DFT results

* tetragonal CaCrNiP₂ (I4̄m2): r²SCAN bulk modulus 76 GPa